Simulation summary

With r2SCAN + SOC, we obtain for hole transport in Y3O3S in R-3 (remark: The undoped crystal's own electrons and holes change the coefficient by 10 μV/K or more up to 10¹⁸ per cm³ at 600 K and up to 10¹⁹ at 900 K, and the second set's often at heavier doping and lower temperature too. Those values, of which some even have their sign reversed, hang on the gap, and on giving electrons and holes the same relaxation time. r2SCAN usually makes a gap too narrow. HSE06 gives these bands a gap of 1.39 eV) a Seebeck coefficient at 300 K (doping 1e+18 per cm³) of 763 μV/K, a Seebeck coefficient at 300 K (doping 1e+19 per cm³) of 564 μV/K, a Seebeck coefficient at 300 K (doping 1e+20 per cm³) of 366 μV/K and a Seebeck coefficient at 300 K (doping 1e+21 per cm³) of 166 μV/K.

Calculations on hole transport in IrDySi3 in I4mm with r2SCAN + SOC (remark: The undoped crystal's own electrons and holes change the coefficient by 10 μV/K or more up to 10²¹ per cm³ at 300 K, up to 10²¹ at 600 K and up to 10²¹ at 900 K, and the second set's often at heavier doping and lower temperature too. Those values hang on the overlap, and on giving electrons and holes the same relaxation time. In the DFT code and without spin-orbit coupling, HSE06 gives these bands no gap) yield a Seebeck coefficient at 300 K (doping 1e+18 per cm³) of 2 μV/K, a Seebeck coefficient at 300 K (doping 1e+19 per cm³) of 2 μV/K, a Seebeck coefficient at 300 K (doping 1e+20 per cm³) of 2 μV/K and a Seebeck coefficient at 300 K (doping 1e+21 per cm³) of 3 μV/K.

With r2SCAN + SOC, we obtain for CB electrons in AgYBaTe3 in Cmcm (remark: The undoped crystal's own electrons and holes change the coefficient by 10 μV/K or more up to 10¹⁸ per cm³ at 900 K, and the second set's often at heavier doping and lower temperature too. Those values hang on the gap, and on giving electrons and holes the same relaxation time. r2SCAN usually makes a gap too narrow. HSE06 gives these bands a gap of 1.09 eV) a Seebeck coefficient at 300 K (doping 1e+18 per cm³) of -443 μV/K, a Seebeck coefficient at 300 K (doping 1e+19 per cm³) of -250 μV/K, a Seebeck coefficient at 300 K (doping 1e+20 per cm³) of -91 μV/K and a Seebeck coefficient at 300 K (doping 1e+21 per cm³) of -25 μV/K.

Calculations on hole transport in CaBa2B6O12 in R-3c with HSE06 + SOC yield a Seebeck coefficient at 300 K (doping 1e+18 per cm³) of 720 μV/K, a Seebeck coefficient at 300 K (doping 1e+19 per cm³) of 522 μV/K, a Seebeck coefficient at 300 K (doping 1e+20 per cm³) of 323 μV/K and a Seebeck coefficient at 300 K (doping 1e+21 per cm³) of 121 μV/K.

Calculations on holes in Mg14CdZnO16 in Pmmm with r2SCAN + SOC yield a Seebeck coefficient at 300 K (doping 1e+18 per cm³) of 529 μV/K, a Seebeck coefficient at 300 K (doping 1e+19 per cm³) of 330 μV/K, a Seebeck coefficient at 300 K (doping 1e+20 per cm³) of 135 μV/K and a Seebeck coefficient at 300 K (doping 1e+21 per cm³) of 16 μV/K.

Calculations on CB electrons in K2NiF4-type TiSr2O4 with HSE06 + SOC yield a Seebeck coefficient at 300 K (doping 1e+18 per cm³) of -539 μV/K, a Seebeck coefficient at 300 K (doping 1e+19 per cm³) of -340 μV/K, a Seebeck coefficient at 300 K (doping 1e+20 per cm³) of -145 μV/K and a Seebeck coefficient at 300 K (doping 1e+21 per cm³) of -20 μV/K.

Calculations on CB electrons in InAsTe3 in P21/m with r2SCAN + SOC (remark: The undoped crystal's own electrons and holes change the coefficient by 10 μV/K or more up to 10¹⁹ per cm³ at 300 K, up to 10²⁰ at 600 K and up to 10²⁰ at 900 K, and the second set's often at heavier doping and lower temperature too. Those values, of which some even have their sign reversed, hang on the overlap, and on giving electrons and holes the same relaxation time. r2SCAN can close a real gap. HSE06 gives these bands a gap of 0.09 eV) yield a Seebeck coefficient at 300 K (doping 1e+18 per cm³) of 11 μV/K, a Seebeck coefficient at 300 K (doping 1e+19 per cm³) of -10 μV/K and a Seebeck coefficient at 300 K (doping 1e+20 per cm³) of -57 μV/K.

Calculations on hole transport in Th3P4 in I-43d with HSE06 + SOC yield a Seebeck coefficient at 300 K (doping 1e+18 per cm³) of 569 μV/K, a Seebeck coefficient at 300 K (doping 1e+19 per cm³) of 372 μV/K, a Seebeck coefficient at 300 K (doping 1e+20 per cm³) of 191 μV/K and a Seebeck coefficient at 300 K (doping 1e+21 per cm³) of 69 μV/K.

With HSE06 + SOC, we obtain for holes in Li2SnSe3 in Cc a Seebeck coefficient at 300 K (doping 1e+18 per cm³) of 494 μV/K, a Seebeck coefficient at 300 K (doping 1e+19 per cm³) of 300 μV/K, a Seebeck coefficient at 300 K (doping 1e+20 per cm³) of 132 μV/K and a Seebeck coefficient at 300 K (doping 1e+21 per cm³) of 53 μV/K.

With r2SCAN + SOC, we obtain for hole transport in GaCaGe in P63/mmc (remark: The undoped crystal's own electrons and holes change the coefficient by 10 μV/K or more up to 10²¹ per cm³ at 300 K, up to 10²¹ at 600 K and up to 10²¹ at 900 K, and the second set's often at heavier doping and lower temperature too. Those values, of which some even have their sign reversed, hang on the overlap, and on giving electrons and holes the same relaxation time. r2SCAN can close a real gap. HSE06 gives these bands no gap) a Seebeck coefficient at 300 K (doping 1e+21 per cm³) of -12 μV/K.

With r2SCAN + SOC, we obtain for CB electrons in W2Ba3O9 in R-3m a Seebeck coefficient at 300 K (doping 1e+18 per cm³) of -521 μV/K, a Seebeck coefficient at 300 K (doping 1e+19 per cm³) of -326 μV/K, a Seebeck coefficient at 300 K (doping 1e+20 per cm³) of -151 μV/K and a Seebeck coefficient at 300 K (doping 1e+21 per cm³) of -40 μV/K.

With HSE06 + SOC, we obtain for hole transport in scheelite-type ZnCaF4 (remark: The holes are so heavy that they may hop rather than move in bands, which the calculation assumes) a Seebeck coefficient at 300 K (doping 1e+18 per cm³) of 780 μV/K, a Seebeck coefficient at 300 K (doping 1e+19 per cm³) of 582 μV/K, a Seebeck coefficient at 300 K (doping 1e+20 per cm³) of 387 μV/K and a Seebeck coefficient at 300 K (doping 1e+21 per cm³) of 207 μV/K.

With r2SCAN + SOC, we obtain for holes in Nd3InC in Pm-3m (remark: The undoped crystal's own electrons and holes change the coefficient by 10 μV/K or more up to 10²¹ per cm³ at 300 K, up to 10²¹ at 600 K and up to 10²¹ at 900 K, and the second set's often at heavier doping and lower temperature too. Those values hang on the overlap, and on giving electrons and holes the same relaxation time. r2SCAN can close a real gap. In the DFT code and without spin-orbit coupling, HSE06 gives these bands no gap) a Seebeck coefficient at 300 K (doping 1e+18 per cm³) of 13 μV/K, a Seebeck coefficient at 300 K (doping 1e+19 per cm³) of 14 μV/K, a Seebeck coefficient at 300 K (doping 1e+20 per cm³) of 20 μV/K and a Seebeck coefficient at 300 K (doping 1e+21 per cm³) of 45 μV/K.

Calculations on CB electrons in HgAs2 in P-3m1 with HSE06 + SOC yield a Seebeck coefficient at 300 K (doping 1e+18 per cm³) of -418 μV/K, a Seebeck coefficient at 300 K (doping 1e+19 per cm³) of -233 μV/K, a Seebeck coefficient at 300 K (doping 1e+20 per cm³) of -83 μV/K and a Seebeck coefficient at 300 K (doping 1e+21 per cm³) of -30 μV/K.

With r2SCAN + SOC, we obtain for hole transport in Ga4HgAs4Se in R3m (remark: The undoped crystal's own electrons and holes change the coefficient by 10 μV/K or more up to 10¹⁸ per cm³ at 600 K and up to 10¹⁹ at 900 K, and the second set's often at heavier doping and lower temperature too. Those values, of which some even have their sign reversed, hang on the gap, and on giving electrons and holes the same relaxation time. r2SCAN usually makes a gap too narrow. HSE06 gives these bands a gap of 0.90 eV) a Seebeck coefficient at 300 K (doping 1e+18 per cm³) of 366 μV/K, a Seebeck coefficient at 300 K (doping 1e+19 per cm³) of 197 μV/K and a Seebeck coefficient at 300 K (doping 1e+20 per cm³) of 86 μV/K.

Calculations on electrons in AgScSe2 in P-3m1 with r2SCAN + SOC (remark: The undoped crystal's own electrons and holes change the coefficient by 10 μV/K or more up to 10¹⁸ per cm³ at 900 K, and the second set's often at heavier doping and lower temperature too. Those values hang on the gap, and on giving electrons and holes the same relaxation time. r2SCAN usually makes a gap too narrow. HSE06 gives these bands a gap of 1.38 eV) yield a Seebeck coefficient at 300 K (doping 1e+18 per cm³) of -550 μV/K, a Seebeck coefficient at 300 K (doping 1e+19 per cm³) of -354 μV/K, a Seebeck coefficient at 300 K (doping 1e+20 per cm³) of -172 μV/K and a Seebeck coefficient at 300 K (doping 1e+21 per cm³) of -61 μV/K.

Calculations on hole transport in orthorhombic BaF2 in Pnma with r2SCAN + SOC (remark: The holes are so heavy that they may hop rather than move in bands, which the calculation assumes) yield a Seebeck coefficient at 300 K (doping 1e+18 per cm³) of 762 μV/K, a Seebeck coefficient at 300 K (doping 1e+19 per cm³) of 564 μV/K, a Seebeck coefficient at 300 K (doping 1e+20 per cm³) of 369 μV/K and a Seebeck coefficient at 300 K (doping 1e+21 per cm³) of 191 μV/K.

Calculations on CB electrons in Mg(H2PO4)2·4H2O in P-1 with HSE06 + SOC yield a Seebeck coefficient at 300 K (doping 1e+18 per cm³) of -406 μV/K, a Seebeck coefficient at 300 K (doping 1e+19 per cm³) of -215 μV/K and a Seebeck coefficient at 300 K (doping 1e+20 per cm³) of -68 μV/K.

Calculations on CB electrons in ordered CaSe0.25S0.75 in P4/mmm with r2SCAN + SOC yield a Seebeck coefficient at 300 K (doping 1e+18 per cm³) of -501 μV/K, a Seebeck coefficient at 300 K (doping 1e+19 per cm³) of -305 μV/K, a Seebeck coefficient at 300 K (doping 1e+20 per cm³) of -128 μV/K and a Seebeck coefficient at 300 K (doping 1e+21 per cm³) of -33 μV/K.

Calculations on hole transport in Sn2Zn2SbP3 in C2 with HSE06 + SOC yield a Seebeck coefficient at 300 K (doping 1e+18 per cm³) of 366 μV/K, a Seebeck coefficient at 300 K (doping 1e+19 per cm³) of 191 μV/K, a Seebeck coefficient at 300 K (doping 1e+20 per cm³) of 92 μV/K and a Seebeck coefficient at 300 K (doping 1e+21 per cm³) of 38 μV/K.

With r2SCAN + SOC, we obtain for CB electrons in NbBiBaO6 in P-31c a Seebeck coefficient at 300 K (doping 1e+18 per cm³) of -532 μV/K, a Seebeck coefficient at 300 K (doping 1e+19 per cm³) of -336 μV/K, a Seebeck coefficient at 300 K (doping 1e+20 per cm³) of -155 μV/K and a Seebeck coefficient at 300 K (doping 1e+21 per cm³) of -26 μV/K.

With r2SCAN + SOC, we obtain for CB electrons in SnSe2O6 in P21/c a Seebeck coefficient at 300 K (doping 1e+18 per cm³) of -563 μV/K, a Seebeck coefficient at 300 K (doping 1e+19 per cm³) of -366 μV/K, a Seebeck coefficient at 300 K (doping 1e+20 per cm³) of -181 μV/K and a Seebeck coefficient at 300 K (doping 1e+21 per cm³) of -51 μV/K.

With HSE06 + SOC, we obtain for hole transport in HfPbS3 in Pnma a Seebeck coefficient at 300 K (doping 1e+18 per cm³) of 508 μV/K, a Seebeck coefficient at 300 K (doping 1e+19 per cm³) of 313 μV/K, a Seebeck coefficient at 300 K (doping 1e+20 per cm³) of 141 μV/K and a Seebeck coefficient at 300 K (doping 1e+21 per cm³) of 35 μV/K.

Calculations on CB electrons in Ga2SrSe4 in Cccm with HSE06 + SOC yield a Seebeck coefficient at 300 K (doping 1e+18 per cm³) of -359 μV/K, a Seebeck coefficient at 300 K (doping 1e+19 per cm³) of -173 μV/K and a Seebeck coefficient at 300 K (doping 1e+20 per cm³) of -59 μV/K.

With r2SCAN + SOC, we obtain for holes in InNbO4 in P2/c a Seebeck coefficient at 300 K (doping 1e+18 per cm³) of 701 μV/K, a Seebeck coefficient at 300 K (doping 1e+19 per cm³) of 504 μV/K, a Seebeck coefficient at 300 K (doping 1e+20 per cm³) of 312 μV/K and a Seebeck coefficient at 300 K (doping 1e+21 per cm³) of 155 μV/K.

Calculations on holes in KCd(CO3)F in P-6c2 with r2SCAN + SOC (remark: The holes are so heavy that they may hop rather than move in bands, which the calculation assumes) yield a Seebeck coefficient at 300 K (doping 1e+18 per cm³) of 834 μV/K, a Seebeck coefficient at 300 K (doping 1e+19 per cm³) of 636 μV/K, a Seebeck coefficient at 300 K (doping 1e+20 per cm³) of 437 μV/K and a Seebeck coefficient at 300 K (doping 1e+21 per cm³) of 236 μV/K.

With HSE06 + SOC, we obtain for hole transport in RbLi2B3H12 in P6222 a Seebeck coefficient at 300 K (doping 1e+18 per cm³) of 579 μV/K, a Seebeck coefficient at 300 K (doping 1e+19 per cm³) of 382 μV/K, a Seebeck coefficient at 300 K (doping 1e+20 per cm³) of 191 μV/K and a Seebeck coefficient at 300 K (doping 1e+21 per cm³) of 60 μV/K.

With r2SCAN + SOC, we obtain for hole transport in monoclinic WZnSr2O6 a Seebeck coefficient at 300 K (doping 1e+18 per cm³) of 662 μV/K, a Seebeck coefficient at 300 K (doping 1e+19 per cm³) of 466 μV/K, a Seebeck coefficient at 300 K (doping 1e+20 per cm³) of 285 μV/K and a Seebeck coefficient at 300 K (doping 1e+21 per cm³) of 134 μV/K.

With r2SCAN + SOC, we obtain for CB electrons in LaB2C2 in P4/mbm (remark: The undoped crystal's own electrons and holes change the coefficient by 10 μV/K or more up to 10²¹ per cm³ at 300 K, up to 10²¹ at 600 K and up to 10²¹ at 900 K, and the second set's often at heavier doping and lower temperature too. Those values hang on the overlap, and on giving electrons and holes the same relaxation time. r2SCAN can close a real gap) a Seebeck coefficient at 300 K (doping 1e+18 per cm³) of -4 μV/K, a Seebeck coefficient at 300 K (doping 1e+19 per cm³) of -4 μV/K, a Seebeck coefficient at 300 K (doping 1e+20 per cm³) of -4 μV/K and a Seebeck coefficient at 300 K (doping 1e+21 per cm³) of -4 μV/K.

Calculations on CB electrons in ZrHfSeS5 in Pm with HSE06 + SOC yield a Seebeck coefficient at 300 K (doping 1e+18 per cm³) of -527 μV/K, a Seebeck coefficient at 300 K (doping 1e+19 per cm³) of -331 μV/K, a Seebeck coefficient at 300 K (doping 1e+20 per cm³) of -154 μV/K and a Seebeck coefficient at 300 K (doping 1e+21 per cm³) of -49 μV/K.

Calculations on hole transport in Rb2GeSi3O9 in P63/m with r2SCAN + SOC yield a Seebeck coefficient at 300 K (doping 1e+18 per cm³) of 699 μV/K, a Seebeck coefficient at 300 K (doping 1e+19 per cm³) of 501 μV/K, a Seebeck coefficient at 300 K (doping 1e+20 per cm³) of 304 μV/K and a Seebeck coefficient at 300 K (doping 1e+21 per cm³) of 122 μV/K.

With r2SCAN + SOC, we obtain for hole transport in MgBi2Te4 in R-3m (remark: The undoped crystal's own electrons and holes change the coefficient by 10 μV/K or more up to 10¹⁹ per cm³ at 600 K and up to 10²⁰ at 900 K, and the second set's often at heavier doping and lower temperature too. Those values, of which some even have their sign reversed, hang on the gap, and on giving electrons and holes the same relaxation time. r2SCAN usually makes a gap too narrow. HSE06 gives these bands a gap of 0.32 eV) a Seebeck coefficient at 300 K (doping 1e+18 per cm³) of 370 μV/K, a Seebeck coefficient at 300 K (doping 1e+19 per cm³) of 205 μV/K, a Seebeck coefficient at 300 K (doping 1e+20 per cm³) of 92 μV/K and a Seebeck coefficient at 300 K (doping 1e+21 per cm³) of 78 μV/K.